r²SCAN gives Sc3Cu2Ag3 [P-62m, hexagonal] a distance between the nearest scandium and copper atoms of 2.70 Å and a distance between the nearest copper and silver atoms of 2.76 Å. r2SCAN+rVV10 predicts that C8H6N4O2 [P2_1/c, monoclinic] has an energy above hull (E_hull) of 294 meV/atom, an E_coh of 5.14 eV per atom and a ρ of 1.67 g/cm3. r2SCAN+rVV10 predicts that ordered K0.125Na0.875CO2 [P1, triclinic] has a formation enthalpy of -1.67 eV per atom. r²SCAN gives NiPd2 [Immm] a local magnetic moment on Ni of 1.07 μB. r2SCAN + spin-orbit coupling gives electrons in CaAgSb [Pnma] (remark: The undoped crystal's own electrons and holes change the coefficient by 10 μV/K or more up to 10¹⁹ per cm³ at 300 K, up to 10¹⁹ at 600 K and up to 10²⁰ at 900 K, and the second set's often at heavier doping and lower temperature too. Those values, of which some even have their sign reversed, hang on the gap, and on giving electrons and holes the same relaxation time. r2SCAN usually makes a gap too narrow. HSE06 gives these bands a gap of 0.33 eV) a largest ratio of power factor to scattering time at 600 K of 29 ×10¹⁰ W/(m K² s) and a largest ratio of power factor to scattering time at 900 K of 55 ×10¹⁰ W/(m K² s). HSE predicts that a fluorine atom occupying an oxygen lattice site in cubic In2O3 has a total magnetic moment in charge state +1 of 0 μB. MACE-MPA-0 (machine-learned potential) predicts that Sc2CuO4 [I4/mmm, tetragonal] has a stiffness matrix element C44 of 2.32 GPa and a Poisson's ratio (Voigt–Reuss–Hill average) of 0.367. r2SCAN+rVV10 with HSE06 band edges gives F-43m BeTe(110) on F-43m GaAs(110) a valence-band edge of BeTe above that of GaAs of -0.35 eV. r2SCAN + spin-orbit coupling predicts that free holes in DyAgTe2 [P-42_1m, tetragonal] (remark: The undoped crystal's own electrons and holes change the coefficient by 10 μV/K or more up to 10¹⁸ per cm³ at 900 K, and the second set's often at heavier doping and lower temperature too. Those values hang on the gap, and on giving electrons and holes the same relaxation time. r2SCAN usually makes a gap too narrow. In the DFT code and without spin-orbit coupling, HSE06 gives these bands a gap of 1.42 eV) has a thermopower at room temperature for a doping level of 1e+18 cm⁻³ of 398 μV K⁻¹, a thermopower at room temperature for a doping level of 1e+19 cm⁻³ of 225 μV K⁻¹, a thermopower at room temperature for a doping level of 1e+20 cm⁻³ of 102 μV K⁻¹ and a thermopower at room temperature for a doping level of 1e+21 cm⁻³ of 37 μV K⁻¹. PET-OMat-S+D3(BJ) (machine-learned potential) predicts that ZnSiN2 [R-3m, rhombohedral] has a volume per atom of 8.6 A^3/atom. r²SCAN predicts that Nb11Tc6H [I-4m2, tetragonal] has an elastic shear modulus of 91 GPa and a Young's modulus of elasticity of 241 GPa. r²SCAN predicts that Rb2TlBiO4 [I-4, tetragonal] has a volume per atom of 21.6 A^3/atom. r2SCAN + spin-orbit coupling predicts that NiPd2Pt2 [I4/mmm, tetragonal] has a net spin magnetization of 0.37 T. r²SCAN predicts that the (001) surface of CaBi6V4O20 [P-1] has a surface ionization energy of 5.52 eV. r2SCAN+rVV10 predicts that YCl3 [C2/m, monoclinic] (T/K = 300) has a 50% thermal conductivity accumulation frequency of 34 cm⁻¹ and a 90% thermal conductivity accumulation frequency of 106 cm⁻¹. r²SCAN predicts that Ti3Rh12Sn [P4/mmm] has a principal component of the electric field gradient at the tin site of 3.06 ×10²¹ V/m² and an EFG asymmetry parameter η at the Sn site of 0.00. MS-PBEl gives AgSi [Immm, orthorhombic] a density of states within about 0.2 eV of the Fermi energy of 0.285 states/eV per atom and a mean Fermi velocity ⟨v_F⟩ of 7.457 10⁵ m/s. GGA-PBEsol predicts that Zn2PbAs3 [Cm] (remark: doubtful: it relaxed to a cell whose proportions differ from the given one's by over 8%) has a formation enthalpy of 0.03 eV per atom. r²SCAN gives Zn2Pt2SnO8 [Pnnm, orthorhombic] (spin-unpolarized) a formation enthalpy of -1.21 eV per atom. r2SCAN+rVV10 gives NaInPu2Cl8 [P2/m, monoclinic] a computed E_g^dir of 1.09 eV and a computed band gap in the presence of spin-orbit coupling of 0.91 eV. r²SCAN gives TaZn2 [Fd-3m] a volume per atom of 14.5 A^3/atom. r²SCAN gives PrNiGe2 [Cmcm, orthorhombic] a formation enthalpy of -0.78 eV per atom. MACE-MPA-0 (machine-learned potential) predicts that HfZrB [P2/m] (-0.8% biaxial strain in the (001) plane) has an elastic strain energy of 1.962 meV/atom and an average of the two in-plane principal stresses (tension taken as positive) of -2.385 GPa. HSE gives the complex formed by a zirconium atom occupying a hafnium lattice site and an yttrium atom occupying a hafnium lattice site in ferroelectric orthorhombic HfO2 (remark: the host may rearrange around Y_Hf(+1)) a complex binding energy (positive means attraction) for Fermi level at the host's own trapped hole's level of 0.02 eV.